Calculated properties

When CoPt7 (space group Fm-3m) is calculated with r²SCAN, the real part of the dielectric constant at a wavelength of 633 nm is -21 and the imaginary relative permittivity (2nk) at 633 nm is 23. When the La-Au-Ga compound LaAu2Ga3 (space group No. 191) is calculated with r²SCAN, the real part of the dielectric constant at a wavelength of 633 nm is -9.2 and the imaginary relative permittivity (2nk) at 633 nm is 20. We ran r²SCAN on the Fe-Mn-Al compound Fe2MnAl (space group No. 71) and found that its real part of the dielectric constant at a wavelength of 633 nm is -1.1 and its imaginary relative permittivity (2nk) at 633 nm is 28. When the La-Mg-Rh compound LaMg2Rh2 (space group No. 127) is calculated with r²SCAN, the real part of the dielectric constant at a wavelength of 633 nm is 7.6 and the imaginary relative permittivity (2nk) at 633 nm is 22.